DFT results

Compound & Symmetry & Theory & Result \\
\hline
orthorhombic Sc$_2$Sn & Pnma & PBE & volume of the conventional unit cell 277.7 Å³; number of formula units Z 4; volume per atom 23.14 Å³ \\
triclinic C$_8$H$_{26}$Br$_6$O$_4$S$_4$Te & P$\bar{1}$ & r2SCAN+rVV10 & volume of the conventional unit cell 624.8 Å³; number of atoms in the cell 49 \\
monoclinic AgAl$_3$ & P2/c & r2SCAN & unit cell volume 130.8 Å³; number of atoms in the cell 8; volume per atom 16.35 Å³ \\
orthorhombic BeBrCl & Pbam & MACE-MPA-0+D3(BJ) (machine-learned potential) & unit cell volume 302.8 Å³; number of atoms in the cell 12 \\